orthorhombic copper magnesium oxide Cu<sub>2</sub>MgO<sub>4</sub> (Cmcm, no. 63) was studied in r²SCAN, where its quadrupole coupling size (Mg) equals 11.4 MHz and its highest NQR line (Mg) equals 3.31 MHz.

TlCuZrSeS2 (Cmcm) was studied in r²SCAN, where its electron density of states mass equals 1.8 m_e, its effective density of conduction states at 300 K equals 6.2e+19 per cm³, its distance to the next conduction band equals 0.00 eV, its hole mass equals 0.57 m_e, its hole density of states mass equals 1.2 m_e and its effective density of valence states at 300 K equals 3.3e+19 per cm³.

A (10-11) slab of rhombohedral intermetallic La<sub>4</sub>ZnAl<sub>2</sub> (R-3m, no. 166) (4.5 Å thick film) was studied in r²SCAN, where its mean distance to the nearest neighbour equals 3.062 Å, its distance between the film's outermost nuclei equals 3.328 Å and its shortest distance between two atoms equals 3.039 Å.

The 121Sb Mössbauer spectrum of monoclinic BiVSbO<sub>6</sub> (C2/c, no. 15) was studied in r²SCAN, where its isomer shift against InSb (Sb) equals 7.57 mm/s, its quadrupole coupling (Sb) equals 3.59 mm/s, its field gradient Vzz (Sb) equals -8.18 ×10²¹ V/m² and its field gradient's asymmetry (Sb) equals 0.61.

trigonal intermetallic BaSr<sub>2</sub>Bi<sub>2</sub> (P-3m1, no. 164) was studied in GGA-PBEsol, where its elastic constant C13 equals 22.14 GPa, its elastic constant C33 equals 23.70 GPa, its elastic constant C44 equals 19.01 GPa, its Poisson's ratio (Hill average) equals 0.290, its longitudinal speed of sound in a polycrystal equals 2.700 km/s and its transverse speed of sound in a polycrystal equals 1.468 km/s.

Within r2SCAN with HSE06 band edges, a Nb-on-Dy antisite defect in scheelite-type DyNbO<sub>4</sub> (remark: further charges may be stable) is found to have a zero phonon line (hole capture at charge +1) of 3.45 eV, a relaxation energy (hole capture at charge +1) of 0.82 eV, a mean phonon energy (hole capture at charge +1) of 78 meV, a lower bound on the Huang Rhys factor (hole capture at charge +1) of 10.6, a classical barrier to nonradiative capture (hole capture at charge +1) of 2.10 eV and an emission peak if radiative (hole capture at charge +1) of 2.63 eV.

orthorhombic intermetallic Y<sub>2</sub>Pt<sub>2</sub>Ag (Immm, no. 71) was studied in GGA-PBEsol, where its density of states within about 0.2 eV of the Fermi level equals 0.532 states/eV per atom, its shear modulus (Hill average) equals 30.40 GPa, its Young's modulus (Hill average) equals 84.06 GPa, its Drude plasma energy (mean over directions) equals 3.380 eV, its resistivity times mean free path, ρλ (mean over directions) equals 20.30 10⁻¹⁶ Ω m² and its Poisson's ratio (Hill average) equals 0.383.

Within GW (G₀W₀@HSE06), YTlSnI6 (P312) (on the lattice of YTlGeI6) is found to have a computed smallest direct gap of 4.181 eV.

Fe7Co (Immm) was studied in r²SCAN, where its magnetic moment equals 2.54 μB per atom.

delafossite LuAgO<sub>2</sub> (R-3m, no. 166) (calculated at 300 K) was studied in r²SCAN, where its cubic forces at classical thermal displacements percent of harmonic equals 20, its four phonon percent of heat carrying phonons scattering equals 27 and its tunnelling percent of conductivity equals 1.

Within r2SCAN+rVV10, ScAl<sub>3</sub> (111) on GaPO<sub>4</sub> (0001) is found to have a shortest distance across of 1.85 Å.

Hf3MoCN3 (Amm2) was studied in r²SCAN, where its formation energy equals -1.38 eV per atom.